Simulation summary

* Tl in P6<sub>3</sub>/mmc, #194: GGA-PBEsol unit cell volume 57.34 Å³, number of atoms in the cell 2, volume per atom 28.67 Å³
* titanium niobium carbide (Ti<sub>3</sub>Nb<sub>3</sub>C<sub>2</sub>) in Pmm2, #25: GGA-PBEsol cell volume 114.7 Å³, number of atoms in the cell 8, volume per atom 14.34 Å³
* loellingite FeAs<sub>2</sub>: WC cell volume (Z = 2) 90.24 Å³
* gadolinium gold telluride (GdAuTe<sub>2</sub>) in P3m1, #156: r²SCAN+rVV10 conventional cell volume 122.6 Å³, number of atoms in the cell 4
* magnesium osmium oxide (MgOsO<sub>4</sub>) in Pnc2, #30: MACE-MPA-0 (machine-learned potential) unit cell volume 132.0 Å³, number of atoms in the cell 12
* lanthanum lutetium oxide (La<sub>3</sub>LuO<sub>6</sub>) in R-3, #148: GGA-PBE conventional cell volume (hexagonal axes) 1036 Å³, number of atoms in the cell 60
* magnesium indium silicide (Mg<sub>9</sub>InSi<sub>2</sub>) in P4/mmm, #123: SG4 unit cell volume 239.2 Å³, number of formula units Z 1, volume per atom 19.94 Å³
* lanthanum copper arsenide (LaCuAs) in P6<sub>3</sub>/mmc, #194: PET-MAD-S 1.6 (machine-learned potential) volume of the conventional unit cell (Z = 2) 128.6 Å³
* thallium gallium telluride (TlGaTe<sub>2</sub>) in I4/mcm, #140: PET-OMat-S (machine-learned potential) cell volume V (Z = 4) 519.8 Å³
* Fe<sub>13</sub>InGa<sub>2</sub> intermetallic in Amm2, #38: GGA-PBEsol unit-cell volume 378.8 Å³, number of formula units Z 2
* Ag<sub>3</sub>VS<sub>3</sub>Te in R3m, #160: r²SCAN unit cell volume (hexagonal axes, Z = 3) 662.0 Å³, volume per atom 27.58 Å³
* double perovskite Cs<sub>2</sub>AgAsCl<sub>6</sub>: r²SCAN+rVV10 volume of the unit cell (40 atoms) 1107 Å³
* La<sub>3</sub>RhCu intermetallic in P2<sub>1</sub>/c, #14: r²SCAN unit-cell volume 559.2 Å³, number of atoms in the cell 20
* S in Cmcm: vdW-DF3-opt1 volume of the conventional unit cell (8 atoms) 184.1 Å³
* double perovskite Ba<sub>2</sub>ScNbO<sub>6</sub>: BLYP unit cell volume (40 atoms) 589.8 Å³, volume per atom 14.75 Å³
* CrCoRu intermetallic in P2<sub>1</sub>/m, #11: r²SCAN unit cell volume 74.64 Å³, number of atoms in the cell 6